Computed values

crystal & space group & method & net magnetic moment [μB per atom] \\
\hline
ScCo₂NiC & P4/mmm & r2SCAN meta-GGA & 0.6 \\
Bi₅O₇I & Ibca & r²SCAN+D4 & 0.0 \\